single-layer SnSe2 contacted by Ga(010)
functional: r2SCAN+rVV10 with HSE06 band edges
remark: the sheet didn't stay whole; this method failed a lab check: a barrier's change between two contacts, against spectra
electron barrier height: 0.324 eV
hole barrier height: 1.111 eV

BaDy2PdO5 [P4/mbm], Pd on Ba's site
functional: r2SCAN with HSE06 band edges
N_unpaired (q = +1): 1
N_unpaired (q = -1): 1
N_unpaired (q = -2): 0.00

SnTi2Ca2SiO10 [C2, #5]
functional: PBEsol
remark: doubtful
orientationally averaged effective hole mass (harmonic average): 1.798 mₑ

Ni3TlO6 [C2/m, #12]
functional: r2SCAN+U
TCW: 54 K

Al6MgO10 [Cm, #8]
functional: r2SCAN
valence-band separation Ev1 − Ev2: 0.67 eV

Bi3Al5O12 [Ia-3d], Pb on Bi's site
functional: r2SCAN with HSE06 band edges
acceptor level (0/1-) above Ev: 1.29 eV
acceptor level (0/1-) below Ec: 3.07 eV

Sr2PaScAs4 [P2/m]
functional: r2SCAN+rVV10
valence-band separation Ev1 − Ev2: 0.00 eV

Y2GaSi2 [P4/mbm]
functional: PET-OMat-S (machine-learned potential)
lowest q = 0 optical phonon frequency ν_opt (minus sign if imaginary): 69.48 1/cm

Na2Mg2AsBi [P4mm]
functional: PBEsol
B0: 30 GPa

Y2O2Te (yttrium oxytelluride) [I4/mmm, #139]
functional: r2SCAN
shear elastic modulus: 43 GPa
Young's modulus: 109 GPa

Sc5SbSe4 [Immm, #71]
functional: r2SCAN
mean atomic volume: 21.4 Å³ per atom

PdV12Ge3 [Pmmm, #47]
functional: r2SCAN
magnetic moment per atom: 0.00 μB/atom

FrZnCmTe3 [Cmcm, #63]
functional: r2SCAN+rVV10
enthalpy of formation: -1.23 eV atom⁻¹

U3PaK3S8 [R-3m, #166]
functional: r2SCAN+rVV10
cohesive energy Ec: 5.28 eV atom⁻¹
volumetric mass density: 5.14 g/cm³
SOC-corrected formation energy: -1.764 eV atom⁻¹

IrSe2 [Pnma]
functional: r2SCAN0
calculated band gap: 1.58 eV
experimental value: optical gap 1.0 eV (298 K, approximate)

TlTe [I4/mcm]
functional: r2SCAN+rVV10
unscreened plasma frequency: 2.26 eV
vF,rms: 4.76 ×10⁵ m/s
ρλ: 54.2 ×10⁻¹⁶ Ω m²
minimum plasma frequency: 1.23 eV
plasma frequency along the direction where it is highest: 3.51 eV
electrical resistivity times electron mean free path (ρ·λ) for transport along the best axis: 26.2 ×10⁻¹⁶ Ω m²

Hg2OI [C2/c, #15]
functional: r2SCAN+rVV10
Pugh ratio (K/G): 4.75
longitudinal sound velocity: 2.48 km s⁻¹
speed of sound (transverse waves): 1.01 km s⁻¹
average sound speed v_avg: 1.14 km s⁻¹
Debye temperature: 116 K
theoretical minimum κL: 0.29 W/m-K

Ga2Se3 (digallium triselenide) [I41md, #109], +2.4% biaxial strain parallel to (001)
functional: DD-RSH-CAM
calculated minimum direct band gap: 3.260 eV
experimental value: unstrained Ga2Se3 (α, sphalerite, F-43m): smallest direct gap 2.1 eV

monoclinic zirconium oxide, Nb_Zr-Ca_Zr associate
functional: HSE06
remark: the host may rearrange around Ca_Zr–Nb_Zr(+1); the host may rearrange around Ca_Zr(0)
pairing energy (positive means attraction) for Fermi level at the host's own trapped hole's level: 0.20 eV

ordered Mg0.75Cd0.25O [Cmmm, #65]
functional: PBEsol
B0: 152 GPa

Sb2TeSe2 [R-3m, #166]
functional: r2SCAN+rVV10
band gap pressure coefficient: -161 meV/GPa
calculated volume deformation potential of the band gap aV: 4.98 eV
calculated hydrostatic deformation potential of the lowest direct gap (dE/d ln V): 4.20 eV
bulk modulus under hydrostatic loading: 31.0 GPa

C-type scandium(III) oxide, H_i-Al_Sc associate
functional: r2SCAN
metastable donor level (1+/0) above Ev: 4.53 eV

NaGeTaO5 [C2/c, #15]
functional: r2SCAN
shear elastic modulus: 52.8 GPa
Young's modulus: 133 GPa
lateral contraction ratio ν: 0.26
volumetric mass density: 5.77 g/cm³
bulk modulus under hydrostatic loading: 80.2 GPa
universal anisotropy index A^U: 2.0

Sr3Cr2ZrO9 [C2]
functional: r2SCAN+U
mean local plus induced spin moment per Cr atom: 2 μ_B